Simulation summary

Formula  Space group  Functional  Result
Cl5 Pa1 Pu1  P21/m  r2SCAN+rVV10  average electron effective mass 25.00 mₑ
CrGa  R-3m  DFT (r2SCAN)  NN Cr–Ga separation 2.58 Å; smallest chromium–chromium separation d_min 2.62 Å